Computed values

## Hf$_{2}$N$_{2}$Te in P$\bar{3}$m1
HSE06 results
calculated electronic band gap E$_{g}$ with SOC included: 0.00 eV

## La8Bi3Sb3 in C2
r2SCAN+rVV10 results
calculated electronic band gap E$_{g}$ with SOC included: 0.00 eV

## MnSnSb$_{2}$O$_{8}$ in Cmmm
r2SCAN+U results
calculated electronic band gap E$_{g}$ with SOC included: 0.00 eV

## GaAl$_{8}$N$_{9}$ in P3m1
HSE06 results
calculated electronic band gap E$_{g}$ with SOC included: 5.26 eV